DFT results

When SrIn2P2 (space group P21/m) is calculated with r²SCAN+rVV10, the Bader partial charge averaged over Sr sites is 1.47 e, the Bader partial charge averaged over In sites is 0.60 e and the Bader partial charge averaged over P sites is -1.34 e.
When holes in CsCa(N3)3·H2O (space group P-1, No. 2) is calculated with r²SCAN with spin–orbit coupling (remark: The holes are so heavy that they may hop rather than move in bands, which the calculation assumes), the 600 K Seebeck coefficient when doped to 1e+18 carriers per cubic centimeter is 782 uV/K, the 600 K Seebeck coefficient when doped to 1e+19 carriers per cubic centimeter is 583 uV/K, the 600 K Seebeck coefficient when doped to 1e+20 carriers per cubic centimeter is 386 uV/K and the 600 K Seebeck coefficient when doped to 1e+21 carriers per cubic centimeter is 192 uV/K.
We ran r²SCAN on ZnVY2N (space group P4/mmm, No. 123) and found that its electric field gradient (EFG) Vzz at yttrium nuclei is -7.86 ×10²¹ V/m², its electric field gradient asymmetry η at the yttrium nucleus is 0.73, its electric field gradient (EFG) Vzz at vanadium nuclei is -13.7 ×10²¹ V/m², its electric field gradient asymmetry η at the vanadium nucleus is 0.00, its unsigned quadrupole coupling constant (QCC) of V is 17.2 MHz and its highest NQR transition frequency for V is 3.68 MHz.
When CoFe3P4 (space group Pm, No. 6) is calculated with r²SCAN, the Co magnetic moment is -0.16 μB.
When SnInPd4Sr2 (space group P-3m1, No. 164) is calculated with r²SCAN, the bulk modulus K is 54 GPa.
When NiCuPb2 (space group P-3m1) is calculated with HSE, the lowest optical phonon frequency at Γ (imaginary shown as negative) is 86.97 1/cm.
When zinc blende MgTe (-4.5% [111] uniaxial strain, lateral dimensions fixed) is calculated with HSE06+BSE, the median optical excitation energy is 4.731 eV.
When GaHg2Cl (space group P21/m, No. 11) is calculated with r²SCAN+rVV10, the Ga–Cl nearest-neighbor distance is 2.59 angstrom and the shortest Hg–Hg distance is 2.99 angstrom.
When Tl2Hg2PdBr8 (space group C2/m) is calculated with r²SCAN+rVV10, the mean Tl Bader volume is 30.4 Å3, the mean Hg Bader volume is 23.8 Å3, the mean Pd Bader volume is 18.8 Å3 and the mean Br Bader volume is 32.7 Å3.
When Cs2CaEuBi2 (space group P-4m2) (at 300 K) is calculated with r²SCAN+rVV10, the ω at 50% κph accumulation (100 nm grains) is 26 1/cm and the ω at 90% κph accumulation (100 nm grains) is 69 1/cm.
We ran r²SCAN on hexagonal Mn5Si3 and found that its shortest Mn–Mn distance is 2.41 angstrom and its Mn–Si nearest-neighbor distance is 2.43 angstrom.
When Li3Tl2Br5 (space group C2/m) is calculated with r²SCAN+rVV10, the formation energy per atom is -1.41 eV/atom.
When SnCo3B (111) (space group Pm-3m, No. 221) is calculated with r²SCAN, the E_vac − EF is 4.70 eV.
When SnMnGeO6 (space group P42nm, No. 102) is calculated with r²SCAN+U and HSE06, the wavenumber ν̃ of the most intense IR line is 486 1/cm, the maximum IR mode intensity is 2939 km/mol, the total infrared absorption intensity is 9299 km/mol and the highest infrared-active longitudinal optical mode frequency is 795 1/cm.
When Ga2InZn2 (space group I4/mmm, No. 139) is calculated with r²SCAN, the ρ × λ (worst axis) is 17.5 ×10⁻¹⁶ Ω m².
We ran r²SCAN with HSE06 band edges on the O self-interstitial (O_i) in CaOHCl (space group P63mc, No. 186) (growth conditions giving the lowest defect formation energy) (remark: further charges may be stable) and found that its formation energy (EF = Eg/2) is 2.21 eV.
Experimentally, FeS2 (Pa-3) has an electronic permittivity of 21.32 (infrared reflectivity oscillator fit). Experimentally, FeS2 (pyrite type, Pa-3) has a refractive index of 2.5 (at 496 nm). When FeS2 (space group C2/m, No. 12) is calculated with r²SCAN shifted to the HSE06 gap, the n∞ is 3.44, the high-frequency dielectric constant is 11.8, the n(589 nm) is 3.87, the birefringence in the long-wavelength limit is 0.276, the 589 nm birefringence is 0.303 and the direct absorption onset at α = 1 μm⁻¹ is 2.64 eV.
We ran r²SCAN on Ac4O2S3F2 (space group P-3m1, No. 164) (at a temperature of 600 K) and found that its 3rd-order/2nd-order force ratio in percent for thermal displacements with classical statistics is 21, its Γ_4ph as a percentage of Γ_total for heat-carrying phonons is 9 and its 100 × κC/(κP + κC) is 9.
We ran r²SCAN on Zn2EuSi2O7 (space group Cmcm, No. 63) and found that its N(EF) is 0.076 per eV per atom.
When Ba4SiTeI2 (space group P2/m, No. 10) is calculated with r²SCAN+rVV10, the occupation n_5p per Ba atom is 6.0, the barium 5p band centre (filled states only, Fermi level at zero) is -14.20 eV, the occupation n_3p per Si atom is 4.5, the silicon 3p band centre (filled states only, Fermi level at zero) is -0.48 eV, the occupation n_5s per Te atom is 1.9 and the tellurium 5s band centre (filled states only, Fermi level at zero) is -11.28 eV.
When hexagonal Ru(0001)/trigonal Hf2N2S(0001) is calculated with r²SCAN+rVV10, the shortest distance across the interface is 2.08 angstrom and the potential step due to the interface dipole is 0.802 eV.
We ran r²SCAN+rVV10 on C6H12MnN8O2 (space group C2/c, No. 15) and found that its energy above the hull (EAH) is 247 meV per atom, its atomization energy per atom is 4.40 eV/atom and its mass density is 1.72 g/cm3.
When C2H6Hg (space group P21/c, No. 14) is calculated with HSE06+D3, the mass density is 3.788 g/cm3, the average nearest-neighbour interatomic distance is 1.204 angstrom, the unit-cell edge length a is 7.438 angstrom, the b-axis length is 7.905 angstrom, the unit-cell parameter c is 7.831 angstrom and the conventional unit-cell parameter β is 118.5 deg.
We ran optB88-vdW on a Zn atom occupying an Al lattice site (ZnAl) in Al3CuZr3Si2 (space group P31m, No. 157) (1 out of 9) and found that its electronic density of states near the Fermi level (within about 0.4 eV) is 0.446 states/eV per atom.